Computed values

Within r²SCAN, Ti2Ni2Zn (P4/mbm) is found to have an energy above the ground-state hull of 5 meV atom⁻¹, an energy of cohesion of 4.41 eV atom⁻¹, an electronic DOS g(E_F) of 0.61 per eV per atom, a band value of the electronic specific heat coefficient of 7.20 mJ/(mol K²) and a ρ of 6.81 g/cm^3.

ScHf5Si4 (#83) was studied in r²SCAN, where its energy above the ground-state hull equals 26 meV atom⁻¹, its energy of cohesion equals 6.26 eV atom⁻¹, its electronic DOS g(E_F) equals 0.62 per eV per atom, its band value of the electronic specific heat coefficient equals 14.5 mJ/(mol K²), its ρ equals 9.64 g/cm^3 and its energy of formation including the spin-orbit interaction equals -0.816 eV atom⁻¹.

Within PBEsol+DMFT, Ti4N2PSe (#187) is found to have a linear specific heat coefficient γ of 9.440 mJ/(mol K²).

PdMn7 (#225) (-1% biaxial strain parallel to (001)) was studied in PBEsol+DMFT, where its linear specific heat coefficient γ equals 81.44 mJ/(mol K²).

BaZnIn (#12) was studied in r²SCAN, where its energy above the ground-state hull equals 54 meV atom⁻¹, its energy of cohesion equals 2.38 eV atom⁻¹, its electronic DOS g(E_F) equals 0.79 per eV per atom, its band value of the electronic specific heat coefficient equals 5.58 mJ/(mol K²) and its ρ equals 5.95 g/cm^3.

IrIn6Sb2 (#189) was studied in r2SCAN+rVV10, where its energy above the ground-state hull equals 116 meV atom⁻¹, its energy of cohesion equals 3.33 eV atom⁻¹, its electronic DOS g(E_F) equals 0.34 per eV per atom, its band value of the electronic specific heat coefficient equals 7.20 mJ/(mol K²), its ρ equals 8.49 g/cm^3 and its energy of formation including the spin-orbit interaction equals -0.098 eV atom⁻¹.

V2W4C3N3 (P3m1) was studied in PBEsol+DMFT, where its linear specific heat coefficient γ equals 7.72 mJ/(mol K²).

Within r²SCAN, Ca3Mg7Ag4 (#12) is found to have an energy above the ground-state hull of 18 meV atom⁻¹, an energy of cohesion of 2.32 eV atom⁻¹, an electronic DOS g(E_F) of 0.47 per eV per atom, a band value of the electronic specific heat coefficient of 15.7 mJ/(mol K²) and a ρ of 3.60 g/cm^3.